First-principles data

formula & symmetry & method & result \\
\hline
SrNiSiN & P4/nmm, no. 129 & DFT-r2SCAN & imaginary part of the dielectric constant due to interband transitions at 3 eV 6.1; imaginary part of the dielectric constant due to interband transitions at 5 eV 4.3 \\
LaRh$_{2}$GeBi & P4/nmm, no. 129 & DFT-r2SCAN & imaginary part of the dielectric constant due to interband transitions at 0.5 eV 72; imaginary part of the dielectric constant due to interband transitions at 0.75 eV 42; imaginary part of the dielectric constant due to interband transitions at 1 eV 32; imaginary part of the dielectric constant due to interband transitions at 1.25 eV 21; imaginary part of the dielectric constant due to interband transitions at 1.5 eV 16; imaginary part of the dielectric constant due to interband transitions at 2 eV 12 \\
AuSc$_{6}$Se$_{3}$S$_{2}$ & C2/m, no. 12 & DFT-r2SCAN & imaginary part of the dielectric constant due to interband transitions at 3 eV 3.0; imaginary part of the dielectric constant due to interband transitions at 5 eV 8.1 \\
Ca$_{2}$Rh$_{3}$Si & R-3m, no. 166 & DFT-r2SCAN & imaginary part of the dielectric constant due to interband transitions at 0.5 eV 34; imaginary part of the dielectric constant due to interband transitions at 0.75 eV 40; imaginary part of the dielectric constant due to interband transitions at 1 eV 38; imaginary part of the dielectric constant due to interband transitions at 1.25 eV 28; imaginary part of the dielectric constant due to interband transitions at 1.5 eV 23; imaginary part of the dielectric constant due to interband transitions at 2 eV 24 \\
Mn$_{2}$Pd$_{6}$B & Fm-3m, no. 225 & DFT-r2SCAN & imaginary part of the dielectric constant due to interband transitions at 0.5 eV 31; imaginary part of the dielectric constant due to interband transitions at 0.75 eV 20; imaginary part of the dielectric constant due to interband transitions at 1 eV 23; imaginary part of the dielectric constant due to interband transitions at 1.25 eV 23; imaginary part of the dielectric constant due to interband transitions at 1.5 eV 31; imaginary part of the dielectric constant due to interband transitions at 2 eV 27 \\
NiRh3 & Pmmm & DFT-r2SCAN & imaginary part of the dielectric constant due to interband transitions at 0.5 eV 163; imaginary part of the dielectric constant due to interband transitions at 0.75 eV 121; imaginary part of the dielectric constant due to interband transitions at 1 eV 92; imaginary part of the dielectric constant due to interband transitions at 1.25 eV 63; imaginary part of the dielectric constant due to interband transitions at 1.5 eV 51; imaginary part of the dielectric constant due to interband transitions at 2 eV 29 \\
PtCuAuZn & Pmmm, no. 47 & DFT-r2SCAN & imaginary part of the dielectric constant due to interband transitions at 3 eV 10; imaginary part of the dielectric constant due to interband transitions at 5 eV 5.8 \\
Mg8Pd2Cu & C2/m & DFT-r2SCAN & imaginary part of the dielectric constant due to interband transitions at 3 eV 6.4; imaginary part of the dielectric constant due to interband transitions at 5 eV 2.1 \\